{"compound": "Hf2Ru3Sb2", "space_group": "R3m", "system": "at 600 K", "method": "r2SCAN", "lattice thermal conductivity κL in the a direction [W/(m K)]": 5.2, "phonon thermal conductivity along b [W/(m K)]": 5.2, "κ_lat (c axis) [W/(m K)]": 4.6}
{"compound": "hexagonal WRu7", "space_group": "P-6m2", "system": "T/K = 600", "method": "r2SCAN", "remark": "metallic, and in good metals electrons carry most of the heat; by r2SCAN, their part is 51 W/(m K) at 300 K; the lattice part leaves out scattering by electrons, so may be too high", "phonon thermal conductivity [W/(m K)]": 9.3, "phonon thermal conductivity of the isotopically pure crystal [W/(m K)]": 11, "κ_lat (grain size 100 nm) [W/(m K)]": 7.6, "thermal diffusivity α (lattice only) [mm²/s]": 3.2, "CV/V [MJ/(m³ K)]": 2.95, "Cv-weighted anharmonic phonon linewidth as % of frequency": 0.56}
{"compound": "monoclinic SrFe2(SeO3)4", "space_group": "P2/m", "system": "T/K = 600", "method": "r2SCAN+U", "lattice thermal conductivity κL in the a direction [W/(m K)]": 1.5, "phonon thermal conductivity along b [W/(m K)]": 2.3, "κ_lat (c axis) [W/(m K)]": 1.6}
{"compound": "triclinic YAsS4", "space_group": "P-1", "system": "T/K = 300", "method": "r2SCAN+rVV10", "lattice thermal conductivity κL in the a direction [W/(m K)]": 3.7, "phonon thermal conductivity along b [W/(m K)]": 2.6, "κ_lat (c axis) [W/(m K)]": 0.99}
{"compound": "rhombohedral Y3ScS6", "space_group": "R-3", "system": "T/K = 300", "method": "r2SCAN", "phonon thermal conductivity [W/(m K)]": 5.1, "phonon thermal conductivity of the isotopically pure crystal [W/(m K)]": 5.1, "κ_lat (grain size 100 nm) [W/(m K)]": 2.8, "thermal diffusivity α (lattice only) [mm²/s]": 3.3, "CV/V [MJ/(m³ K)]": 1.54, "Cv-weighted anharmonic phonon linewidth as % of frequency": 1.3}
{"compound": "monoclinic ZnSeO3", "space_group": "P2_1/c", "system": "T/K = 300", "method": "r2SCAN", "lattice thermal conductivity κL in the a direction [W/(m K)]": 3.0, "phonon thermal conductivity along b [W/(m K)]": 2.4, "κ_lat (c axis) [W/(m K)]": 2.8}
{"compound": "orthorhombic ZrGeTeSe3", "space_group": "Cmc2_1", "system": "T/K = 300", "method": "r2SCAN+rVV10", "phonon thermal conductivity [W/(m K)]": 4.8, "phonon thermal conductivity of the isotopically pure crystal [W/(m K)]": 4.9, "κ_lat (grain size 100 nm) [W/(m K)]": 2.9, "thermal diffusivity α (lattice only) [mm²/s]": 3.1, "CV/V [MJ/(m³ K)]": 1.53, "Cv-weighted anharmonic phonon linewidth as % of frequency": 1.1}
{"compound": "monoclinic K2MgZn2Se4", "space_group": "C2/m", "system": "T/K = 300", "method": "r2SCAN+rVV10", "phonon thermal conductivity [W/(m K)]": 0.86, "phonon thermal conductivity of the isotopically pure crystal [W/(m K)]": 0.87, "κ_lat (grain size 100 nm) [W/(m K)]": 0.77, "thermal diffusivity α (lattice only) [mm²/s]": 0.53, "CV/V [MJ/(m³ K)]": 1.62, "Cv-weighted anharmonic phonon linewidth as % of frequency": 7.9}
{"compound": "hexagonal MnScO3", "system": "T/K = 300", "method": "r2SCAN+U", "phonon thermal conductivity [W/(m K)]": 9.0, "phonon thermal conductivity of the isotopically pure crystal [W/(m K)]": 9.0, "κ_lat (grain size 100 nm) [W/(m K)]": 5.9, "thermal diffusivity α (lattice only) [mm²/s]": 3.2, "CV/V [MJ/(m³ K)]": 2.84, "Cv-weighted anharmonic phonon linewidth as % of frequency": 2.0}
{"compound": "BaNdCuO2(BO3)", "space_group": "P4bm", "system": "at 300 K", "method": "r2SCAN", "lattice thermal conductivity κL in the a direction [W/(m K)]": 4.2, "phonon thermal conductivity along b [W/(m K)]": 4.2, "κ_lat (c axis) [W/(m K)]": 1.8}
{"compound": "Cu(IO3)(OH)", "space_group": "Pnma", "system": "at 300 K", "method": "r2SCAN+rVV10", "phonon thermal conductivity [W/(m K)]": 3.3, "phonon thermal conductivity of the isotopically pure crystal [W/(m K)]": 3.3, "κ_lat (grain size 100 nm) [W/(m K)]": 2.7, "thermal diffusivity α (lattice only) [mm²/s]": 1.3, "CV/V [MJ/(m³ K)]": 2.43}
{"compound": "orthorhombic Al2GeO4", "space_group": "Ama2", "system": "T/K = 300", "method": "r2SCAN", "phonon thermal conductivity [W/(m K)]": 11, "phonon thermal conductivity of the isotopically pure crystal [W/(m K)]": 12, "κ_lat (grain size 100 nm) [W/(m K)]": 6.7, "thermal diffusivity α (lattice only) [mm²/s]": 5.5, "CV/V [MJ/(m³ K)]": 2.09, "Cv-weighted anharmonic phonon linewidth as % of frequency": 1.2}
{"compound": "rhombohedral FeAlF6", "space_group": "R-3", "system": "T/K = 300", "method": "r2SCAN+U", "lattice thermal conductivity κL in the a direction [W/(m K)]": 7.8, "phonon thermal conductivity along b [W/(m K)]": 7.8, "κ_lat (c axis) [W/(m K)]": 11}
{"compound": "α-V2O5", "space_group": "Pmmn", "system": "T/K = 600", "method": "r2SCAN+rVV10", "phonon thermal conductivity [W/(m K)]": 3.6, "phonon thermal conductivity of the isotopically pure crystal [W/(m K)]": 3.6, "κ_lat (grain size 100 nm) [W/(m K)]": 3.2, "thermal diffusivity α (lattice only) [mm²/s]": 1.2, "CV/V [MJ/(m³ K)]": 3.01, "Cv-weighted anharmonic phonon linewidth as % of frequency": 5.6}
{"compound": "orthorhombic CuGeON", "space_group": "Pmc2_1", "system": "T/K = 600", "method": "r2SCAN", "lattice thermal conductivity κL in the a direction [W/(m K)]": 12, "phonon thermal conductivity along b [W/(m K)]": 9.9, "κ_lat (c axis) [W/(m K)]": 10}
{"compound": "cubic La3YO6", "space_group": "Ia-3", "system": "T/K = 300", "method": "r2SCAN", "phonon thermal conductivity [W/(m K)]": 6.4, "phonon thermal conductivity of the isotopically pure crystal [W/(m K)]": 6.4, "κ_lat (grain size 100 nm) [W/(m K)]": 3.6, "thermal diffusivity α (lattice only) [mm²/s]": 3.2, "CV/V [MJ/(m³ K)]": 2.02, "Cv-weighted anharmonic phonon linewidth as % of frequency": 2.1}
{"compound": "monoclinic LuY15O24", "space_group": "C2", "system": "T/K = 600", "method": "r2SCAN", "lattice thermal conductivity κL in the a direction [W/(m K)]": 5.2, "phonon thermal conductivity along b [W/(m K)]": 5.4, "κ_lat (c axis) [W/(m K)]": 5.4}
{"compound": "rhombohedral RhSb3S8", "space_group": "R-3m", "system": "T/K = 300", "method": "r2SCAN+rVV10", "remark": "metallic, and in good metals electrons carry most of the heat; the lattice part leaves out scattering by electrons, so may be too high", "lattice thermal conductivity κL in the a direction [W/(m K)]": 7.9, "phonon thermal conductivity along b [W/(m K)]": 7.9, "κ_lat (c axis) [W/(m K)]": 1.8}
{"compound": "NiSn(BO3)2", "space_group": "R-3", "system": "at 600 K", "method": "r2SCAN+U", "phonon thermal conductivity [W/(m K)]": 8.0, "phonon thermal conductivity of the isotopically pure crystal [W/(m K)]": 8.3, "κ_lat (grain size 100 nm) [W/(m K)]": 5.7, "thermal diffusivity α (lattice only) [mm²/s]": 2.2, "CV/V [MJ/(m³ K)]": 3.68, "Cv-weighted anharmonic phonon linewidth as % of frequency": 1.9}
{"compound": "tetragonal BaSrAg2Se2F2", "space_group": "P4mm", "system": "T/K = 300", "method": "r2SCAN", "lattice thermal conductivity κL in the a direction [W/(m K)]": 1.1, "phonon thermal conductivity along b [W/(m K)]": 1.1, "κ_lat (c axis) [W/(m K)]": 0.56}
{"compound": "Sr2YGaS5", "space_group": "Cmc21", "system": "at 300 K", "method": "r2SCAN", "lattice thermal conductivity κL in the a direction [W/(m K)]": 4.3, "phonon thermal conductivity along b [W/(m K)]": 1.3, "κ_lat (c axis) [W/(m K)]": 1.7}
{"compound": "orthorhombic SbOF3", "space_group": "P2_12_12_1", "system": "T/K = 600", "method": "r2SCAN", "phonon thermal conductivity [W/(m K)]": 1.1, "phonon thermal conductivity of the isotopically pure crystal [W/(m K)]": 1.1, "κ_lat (grain size 100 nm) [W/(m K)]": 1.0, "thermal diffusivity α (lattice only) [mm²/s]": 0.37, "CV/V [MJ/(m³ K)]": 2.92, "Cv-weighted anharmonic phonon linewidth as % of frequency": 7.5}
{"compound": "monoclinic LiCoPO4", "space_group": "C2/c", "system": "T/K = 600", "method": "r2SCAN+U", "lattice thermal conductivity κL in the a direction [W/(m K)]": 3.8, "phonon thermal conductivity along b [W/(m K)]": 3.7, "κ_lat (c axis) [W/(m K)]": 3.9}
{"compound": "orthorhombic NaEuAsS4", "space_group": "Ama2", "system": "T/K = 300", "method": "r2SCAN", "phonon thermal conductivity [W/(m K)]": 0.58, "phonon thermal conductivity of the isotopically pure crystal [W/(m K)]": 0.58, "κ_lat (grain size 100 nm) [W/(m K)]": 0.49, "thermal diffusivity α (lattice only) [mm²/s]": 0.37, "CV/V [MJ/(m³ K)]": 1.58, "Cv-weighted anharmonic phonon linewidth as % of frequency": 5.7}